SiC(100) [F-43m]/kesterite-type Cu<sub>2</sub>ZnGeTe<sub>4</sub>(001) interface / r²SCAN+rVV10 / minimum interfacial distance: 2.05 Å / interface dipole (ID): 1.04 eV
hexagonal Ru<sub>7</sub>B<sub>3</sub>(10-10)/trigonal AgScSe<sub>2</sub>(10-12) interface / r²SCAN+rVV10 / minimum interfacial distance: 2.21 Å / interface dipole (ID): 0.0651 eV
hexagonal AuSn(10-11)/trirutile ZnSb<sub>2</sub>O<sub>6</sub>(100) interface / r²SCAN+rVV10 / minimum interfacial distance: 2.02 Å / interface dipole (ID): -2.01 eV
hexagonal Be(0001)/trigonal Ge<sub>2</sub>Sb<sub>2</sub>Te<sub>5</sub>(0001) interface / r²SCAN+rVV10 / minimum interfacial distance: 2.64 Å / interface dipole (ID): 0.92 eV
cubic ScAl<sub>3</sub>(111)/cubic CdF<sub>2</sub>(111) interface / r²SCAN+rVV10 / minimum interfacial distance: 1.77 Å / interface dipole (ID): -0.0893 eV
α-Ti<sub>3</sub>AlC<sub>2</sub>(0001)/cubic GaN(111)A interface / r²SCAN+rVV10 / minimum interfacial distance: 1.97 Å / interface dipole (ID): -1.41 eV
Fm-3m Pt(111) on Cm ScAl3N4(010) [wurtzite (11-20)] / r²SCAN+rVV10 / minimum interfacial distance: 2.02 Å / interface dipole (ID): 1.80 eV
SiO<sub>2</sub>(100) [I-42d]/C-type Lu<sub>2</sub>O<sub>3</sub>(110) interface / r²SCAN+rVV10 / minimum interfacial distance: 1.62 Å